Simulation summary

- CuIrSnSe4 (Imma, No. 74): GGA-PBEsol volume of the unit cell 601.8 Å³, number of atoms in the cell 28
- cubic silicon diarsenide: vdW-DF3-opt2 unit cell volume 225.0 Å³, number of formula units Z 4
- Nb6RuIr (Pm-3): GGA-PBEsol conventional cell volume 133.0 Å³, number of atoms in the cell 8
- BaAl3Ge3 (Pm-3n): r²SCAN volume of the unit cell 351.5 Å³, number of atoms in the cell 14, volume per atom 25.11 Å³
- Cs<sub>6</sub>I<sub>2</sub>Sn (No. 225): GGA-PBE unit cell volume 2655 Å³, number of formula units Z 4
- CuNaS (No. 194): PET-MAD-S 1.6 (machine-learned potential) conventional cell volume (Z = 2) 105.6 Å³
- BaBi2O6 (P-31m): optB86b-vdW unit cell volume 158.0 Å³, number of formula units Z 1
- Cu<sub>2</sub>Se<sub>3</sub>SiTeZn (No. 1): HSE06+D3 conventional cell volume (Z = 1) 173.8 Å³, volume per atom 21.72 Å³
- lithium orthotantalate (Li<sub>3</sub>TaO<sub>4</sub>) (No. 12): r²SCAN cell volume V 597.8 Å³, number of formula units Z 8, volume per atom 9.340 Å³
- AsLi<sub>4</sub>P<sub>3</sub>Zn<sub>4</sub> (No. 8): MACE-MPA-0+D3(BJ) (machine-learned potential) unit cell volume 361.0 Å³, number of formula units Z 2
- Ba<sub>16</sub>N<sub>19</sub>Nb<sub>5</sub> (No. 2): r²SCAN volume of the unit cell (Z = 2) 1693 Å³
- Co<sub>2</sub>Mo<sub>3</sub>Ni (No. 187): GGA-PBEsol unit-cell volume (6 atoms) 76.98 Å³, volume per atom 12.83 Å³
- MnAu2 (I4/mmm): DFT-LDA unit cell volume 92.97 Å³, number of atoms in the cell 6, volume per atom 15.50 Å³
- Mg<sub>4</sub>PdPt<sub>2</sub> (No. 166): r²SCAN unit cell volume (hexagonal axes, Z = 3) 366.7 Å³
- wurtzite cadmium selenide (No. 186): GGA-PBEsol volume of the unit cell (4 atoms) 113.0 Å³
- CaV3O6 (P42/nmc): r²SCAN+U unit cell volume 416.0 Å³, number of atoms in the cell 40
- lithium boron nitride (Li<sub>3</sub>BN<sub>2</sub>) (No. 139): r²SCAN+rVV10 volume of the conventional unit cell (Z = 2) 118.7 Å³
- Ir3CuAl6 (P3m1): GGA-PBEsol unit cell volume 153.8 Å³, number of atoms in the cell 10
- AlLaPd<sub>2</sub> (No. 194): GGA-PBEsol volume of the conventional unit cell 161.1 Å³, number of formula units Z 2, volume per atom 20.13 Å³
- H<sub>3</sub>KMn (No. 63): r²SCAN cell volume V 339.0 Å³, number of atoms in the cell 20, volume per atom 16.95 Å³
- Mg3Cd3Zn6Se8S4 (Cm): GGA-PBEsol cell volume (Z = 2) 1131 Å³
- AlCoGeSc<sub>2</sub> (No. 12): r²SCAN unit cell volume 345.6 Å³, number of atoms in the cell 20, volume per atom 17.28 Å³
- BaZn2Si (Pmmn): r²SCAN+SOC unit-cell volume 178.4 Å³, number of atoms in the cell 8
- Ga<sub>3</sub>Lu<sub>3</sub>Mo<sub>2</sub>O<sub>12</sub> (No. 230): r²SCAN+U volume of the unit cell 1910 Å³, number of atoms in the cell 160